First-principles data

Formula  Symmetry  Theory  Result
KScH2As2O8  C2/c  r²SCAN  electron effective mass for density of states calculations 0.58 m_e; effective density of states in the conduction band at 300 K 1.1e+19 per cm³; energy separation between the two lowest conduction bands 0.71 eV; hole mass 17 m_e; m_dh* 14 m_e; 300 K effective density of valence-band states N_V 1.3e+21 per cm³
MgMn3CrO8  Cm  r²SCAN+U  electron effective mass for density of states calculations 3.0 m_e; effective density of states in the conduction band at 300 K 1.3e+20 per cm³; energy separation to the next conduction band of the same spin 0.10 eV; hole mass 2.8 m_e; m_dh* 4.3 m_e; 300 K effective density of valence-band states N_V 2.3e+20 per cm³
CsK2ZnH5  I4/mcm  r²SCAN  electron effective mass for density of states calculations 1.6 m_e; effective density of states in the conduction band at 300 K 5.3e+19 per cm³; energy separation between the two lowest conduction bands 0.00 eV; hole mass 1.1 m_e; m_dh* 1.4 m_e; 300 K effective density of valence-band states N_V 4.3e+19 per cm³
UCl3·7H2O  P-1  r²SCAN+rVV10  electron effective mass for density of states calculations 0.43 m_e; effective density of states in the conduction band at 300 K 7e+18 per cm³; energy separation to the next conduction band of the same spin 0.08 eV; spin splitting between the conduction band edges 0.06 eV; m_dh* 26 m_e; 300 K effective density of valence-band states N_V 3.2e+21 per cm³
NaGe3AsP2  Pmc21  r²SCAN  electron effective mass for density of states calculations 0.44 m_e; effective density of states in the conduction band at 300 K 7.3e+18 per cm³; energy separation between the two lowest conduction bands 0.47 eV; hole mass 0.83 m_e; m_dh* 1.8 m_e; 300 K effective density of valence-band states N_V 6.3e+19 per cm³
C14H18ClNO2  P-1  r²SCAN+rVV10  electron effective mass for density of states calculations 6.0 m_e; effective density of states in the conduction band at 300 K 3.7e+20 per cm³; energy separation between the two lowest conduction bands 0.07 eV; hole mass 6.2 m_e; m_dh* 7.2 m_e; 300 K effective density of valence-band states N_V 4.8e+20 per cm³
Er2Te4O11  C2/c  r²SCAN  electron effective mass for density of states calculations 5.0 m_e; effective density of states in the conduction band at 300 K 2.8e+20 per cm³; energy separation between the two lowest conduction bands 0.00 eV; hole mass 2.4 m_e; m_dh* 2.9 m_e; 300 K effective density of valence-band states N_V 1.2e+20 per cm³
Sr5V3O13  P63/m  r²SCAN  electron effective mass for density of states calculations 10 m_e; effective density of states in the conduction band at 300 K 8.3e+20 per cm³; energy separation to the next conduction band of the same spin 2.38 eV; hole mass 13 m_e; m_dh* 16 m_e; 300 K effective density of valence-band states N_V 1.6e+21 per cm³
C16H18Br2N2NiO2S4  P-1  r²SCAN+rVV10  electron effective mass for density of states calculations 6.1 m_e; effective density of states in the conduction band at 300 K 3.8e+20 per cm³; energy separation to the next conduction band of the same spin 0.01 eV; spin splitting between the conduction band edges 0.01 eV; hole mass 12 m_e; m_dh* 5.1 m_e
Tl2ZrW3O12  R-3m  r²SCAN  electron effective mass for density of states calculations 5.9 m_e; effective density of states in the conduction band at 300 K 3.6e+20 per cm³; energy separation between the two lowest conduction bands 0.00 eV; hole mass 2.7 m_e; m_dh* 11 m_e; 300 K effective density of valence-band states N_V 8.6e+20 per cm³
RbCeTe4  P4/nbm  r²SCAN+rVV10  electron effective mass for density of states calculations 7.0 m_e; effective density of states in the conduction band at 300 K 4.7e+20 per cm³; energy separation to the next conduction band of the same spin 0.00 eV; hole mass 1.8 m_e; m_dh* 2.8 m_e; 300 K effective density of valence-band states N_V 1.2e+20 per cm³
Cs2RbCuF6  Fm-3m  r²SCAN  electron effective mass for density of states calculations 39 m_e; effective density of states in the conduction band at 300 K 6e+21 per cm³; energy separation to the next conduction band of the same spin 0.00 eV; m_dh* 40 m_e; 300 K effective density of valence-band states N_V 6.4e+21 per cm³; spacing between the uppermost valence band and the next one of like spin 0.00 eV
PaMoO5  C2/c  r²SCAN  electron effective mass for density of states calculations 7.3 m_e; effective density of states in the conduction band at 300 K 4.9e+20 per cm³; energy separation to the next conduction band of the same spin 0.00 eV; hole mass 2.2 m_e; m_dh* 4.9 m_e; 300 K effective density of valence-band states N_V 2.8e+20 per cm³
CsBr2F  P4/mmm  r²SCAN+rVV10  electron effective mass for density of states calculations 1.0 m_e; effective density of states in the conduction band at 300 K 2.5e+19 per cm³; energy separation between the two lowest conduction bands 3.42 eV; hole mass 2.0 m_e; m_dh* 4.6 m_e; 300 K effective density of valence-band states N_V 2.5e+20 per cm³
BiCrHfO6  P42nm  r²SCAN+U  electron effective mass for density of states calculations 1.6 m_e; effective density of states in the conduction band at 300 K 5e+19 per cm³; energy separation to the next conduction band of the same spin 0.00 eV; hole mass 13 m_e; m_dh* 15 m_e; 300 K effective density of valence-band states N_V 1.5e+21 per cm³
GaAlN2  Pmc21  r²SCAN  electron effective mass for density of states calculations 0.26 m_e; effective density of states in the conduction band at 300 K 3.3e+18 per cm³; energy separation between the two lowest conduction bands 2.08 eV; hole mass 1.8 m_e; m_dh* 2.8 m_e; 300 K effective density of valence-band states N_V 1.2e+20 per cm³
AcSnF7  P21  r²SCAN  electron effective mass for density of states calculations 0.71 m_e; effective density of states in the conduction band at 300 K 1.5e+19 per cm³; energy separation between the two lowest conduction bands 0.70 eV; hole mass 15 m_e; m_dh* 15 m_e; 300 K effective density of valence-band states N_V 1.5e+21 per cm³
CdMnV2O7  C2  r²SCAN+U  electron effective mass for density of states calculations 4.7 m_e; effective density of states in the conduction band at 300 K 2.5e+20 per cm³; energy separation to the next conduction band of the same spin 0.08 eV; hole mass 12 m_e; m_dh* 14 m_e; 300 K effective density of valence-band states N_V 1.3e+21 per cm³
Ba2Ag2ZnO2Se2  Cmce  r²SCAN  electron effective mass for density of states calculations 0.28 m_e; effective density of states in the conduction band at 300 K 3.8e+18 per cm³; energy separation between the two lowest conduction bands 1.16 eV; hole mass 0.94 m_e; m_dh* 2.2 m_e; 300 K effective density of valence-band states N_V 8e+19 per cm³
RbNdBeF6  P21/m  r²SCAN  electron effective mass for density of states calculations 0.78 m_e; effective density of states in the conduction band at 300 K 1.7e+19 per cm³; energy separation between the two lowest conduction bands 0.24 eV; hole mass 14 m_e; m_dh* 9.7 m_e; 300 K effective density of valence-band states N_V 7.6e+20 per cm³
K2PoCl8  C2/m  r²SCAN+rVV10  electron effective mass for density of states calculations 13 m_e; effective density of states in the conduction band at 300 K 1.2e+21 per cm³; energy separation between the two lowest conduction bands 0.64 eV; hole mass 4.0 m_e; m_dh* 10 m_e; 300 K effective density of valence-band states N_V 8.3e+20 per cm³
RbLuGeS3  P21/m  r²SCAN+rVV10  electron effective mass for density of states calculations 1.9 m_e; effective density of states in the conduction band at 300 K 6.6e+19 per cm³; energy separation between the two lowest conduction bands 0.80 eV; hole mass 0.99 m_e; m_dh* 3.8 m_e; 300 K effective density of valence-band states N_V 1.9e+20 per cm³
Hg5O4Br2  Ibam  r²SCAN  electron effective mass for density of states calculations 0.24 m_e; effective density of states in the conduction band at 300 K 2.9e+18 per cm³; energy separation between the two lowest conduction bands 2.27 eV; hole mass 1.7 m_e; m_dh* 5.1 m_e; 300 K effective density of valence-band states N_V 2.9e+20 per cm³
FeIn3Ti2O10  P21  r²SCAN+U  electron effective mass for density of states calculations 0.40 m_e; effective density of states in the conduction band at 300 K 6.3e+18 per cm³; energy separation to the next conduction band of the same spin 0.20 eV; hole mass 4.4 m_e; m_dh* 6.4 m_e; 300 K effective density of valence-band states N_V 4.1e+20 per cm³
Na2In2SnSe6  C2/m  r²SCAN+rVV10  electron effective mass for density of states calculations 0.79 m_e; effective density of states in the conduction band at 300 K 1.8e+19 per cm³; energy separation between the two lowest conduction bands 1.20 eV; hole mass 0.77 m_e; m_dh* 3.2 m_e; 300 K effective density of valence-band states N_V 1.4e+20 per cm³
CsKFe2I8  C2/m  r²SCAN+U+rVV10  electron effective mass for density of states calculations 6.0 m_e; effective density of states in the conduction band at 300 K 3.7e+20 per cm³; energy separation to the next conduction band of the same spin 0.00 eV; hole mass 1.3 m_e; m_dh* 2.7 m_e; 300 K effective density of valence-band states N_V 1.1e+20 per cm³
Cs2NaLuI6  Fm-3m  r²SCAN+rVV10  electron effective mass for density of states calculations 3.4 m_e; effective density of states in the conduction band at 300 K 1.6e+20 per cm³; energy separation between the two lowest conduction bands 0.00 eV; hole mass 1.3 m_e; m_dh* 5.1 m_e; 300 K effective density of valence-band states N_V 2.9e+20 per cm³
BaV2O6  P21/c  r²SCAN  electron effective mass for density of states calculations 5.3 m_e; effective density of states in the conduction band at 300 K 3.1e+20 per cm³; energy separation between the two lowest conduction bands 0.00 eV; hole mass 2.2 m_e; m_dh* 4.7 m_e; 300 K effective density of valence-band states N_V 2.5e+20 per cm³
C12H19Cl3O2  P21  r²SCAN+rVV10  electron effective mass for density of states calculations 11 m_e; effective density of states in the conduction band at 300 K 8.8e+20 per cm³; energy separation between the two lowest conduction bands 0.00 eV; hole mass 26 m_e; m_dh* 17 m_e; 300 K effective density of valence-band states N_V 1.7e+21 per cm³